Computed values

With LDA, we obtain for Hg2SbI2 [No. 2] a hole mass (harmonic mean over directions) of 0.435 m_e.
With r²SCAN, we obtain for RuCaO3 [No. 148] an electrons per atom (filled shells, Ru 4d) of 5.9, a band centre from the valence band top (filled shells, Ru 4d) of -3.78 eV, an electrons per atom (filled shells, O 2p) of 5.0 and a band centre from the valence band top (filled shells, O 2p) of -4.43 eV.
Calculations on ZrF4 [P42/m] with r²SCAN yield a mean on site force constant (Zr) of 419 N/m and a mean on site force constant (F) of 137 N/m.
With revTPSS, we obtain for GaCr3W2 [No. 164] a density of 12.33 g/cm³ and a states at Fermi level of 0.33 per eV per atom.
Calculations on Zn3Pt2MgSi2 [No. 156] with r²SCAN yield a unscreened plasma energy of free electrons of 4.79 eV, a least unscreened plasma energy over polarisations of 2.61 eV, a lowest plasmon of 17.49 eV, a sunlight absorbed by an opaque piece of 48 %, a daylight through a 10 nm film of 25 % and a width of hyperbolic range of 0.06 eV.
Calculations on C10H10N4PtS4 [No. 2] with r2SCAN+rVV10 yield an electrons per atom (filled shells, H 1s) of 0.6, a band centre from the valence band top (filled shells, H 1s) of -6.82 eV, an electrons per atom (filled shells, S 3p) of 4.1 and a band centre from the valence band top (filled shells, S 3p) of -3.83 eV.
With r2SCAN with HSE06 band edges, we obtain for Dy on Cu's site in CuGaOS [P21/c] (in the growth that favours it most) (remark: further charges may be stable) a formation energy with Fermi level at valence band top (charge +2) of 2.91 eV, a formation energy with Fermi level at valence band top (charge +1) of 4.13 eV and a formation energy with Fermi level at valence band top (charge 0) of 5.43 eV.
With r2SCAN and HSE06, we obtain for Sr3Fe3N5 [P-1] a highest polar longitudinal frequency of 710 cm-1.
Calculations on PdNi4CoFe4Mn2 [No. 25] with GGA-PBEsol yield a density of states within about 0.4 eV of the Fermi level of 1.127 states/eV per atom, a spin polarisation near the Fermi level of 2.56 %, a largest spin moment on one atom of 2.970 μB and an energy of mixing from Mn2Fe4CoNi5 and Mn2Fe4CoPd5 in the Pmm2 structure of 17.93 meV/atom.
With r²SCAN, we obtain for AlSc2Y [No. 71] a field gradient Vzz (Y) of 4.56 ×10²¹ V/m², a field gradient's asymmetry (Y) of 0.67, a field gradient Vzz (Sc) of 2.01 ×10²¹ V/m², a field gradient's asymmetry (Sc) of 0.40, a quadrupole coupling size (Sc) of 10.7 MHz and a highest NQR line (Sc) of 2.25 MHz.
Calculations on P21/m MoTe2(001) on P4/nmm HfSiS(001) with r2SCAN+rVV10 yield a work of separation of 0.30 J/m², a shortest distance across of 3.45 Å and a contact potential of -0.18 eV.
Calculations on interstitial O next to interstitial O in HfZrO4 [Pc] (an ordered alloy) with PBE0 yield a binding energy (positive if they attract) (O_i(0) + O_i(0) → O_i–O_i(0)) of 0.15 eV.